Calculations on Ba7In2SbN2 (space group Cmmm) with r²SCAN+rVV10 yield a DOS at EF with SOC of 0.31 per eV per atom. Calculations on B1 ThSe with r²SCAN+rVV10 yield a DOS at EF with SOC of 0.70 per eV per atom.